First-principles data

formula & symmetry & functional & result \\
\hline
Hf5N5S2 & C2/m & SevenNet-l3i5 (machine-learned potential) & unit cell volume 347.9 Å³; number of atoms in the cell 24 \\
CSi$_3$ & R3m & MEAM (force field) & cell volume (hexagonal axes) 183.4 Å³; number of atoms in the cell 12 \\
SmCOB & Cm & DFT-r2SCAN & unit cell volume 453.2 Å³; number of formula units Z 2 \\
RbYCdAs$_2$ & Cmc2$_1$ & DFT-PBEsol & volume of the unit cell 533.7 Å³; number of atoms in the cell 20 \\
Cd$_2$HgZnTeSe$_2$S & Pm & BEEF-vdW & unit cell volume 236.4 Å³; number of formula units Z 1 \\
B1 silicon carbide & - & DFT-PBE & cell volume (Z = 4) 66.73 Å³; volume per atom 8.341 Å³ \\
Cu$_2$Nb$_8$O$_{21}$ & C2/m & DFT-HSE06 & volume of the conventional unit cell 675.8 Å³; number of formula units Z 2 \\
Sr2K2NiO2S2 & I4/mmm & DFT-r2SCAN & unit cell volume (18 atoms) 357.2 Å³ \\
D019 Ti$_3$In & P6$_3$/mmc & PET-OMAD-S (machine-learned potential) & conventional cell volume (8 atoms) 139.7 Å³ \\
MoMn & P4/mmm & PET-OMat-S (machine-learned potential) & unit cell volume (2 atoms) 26.70 Å³; volume per atom 13.35 Å³ \\
Sm2GeO2(BO3)2 & C2/c & DFT-r2SCAN & volume of the unit cell 620.4 Å³; number of formula units Z 4; volume per atom 11.93 Å³ \\
β-tungsten & - & SG4 & cell volume (8 atoms) 128.0 Å³ \\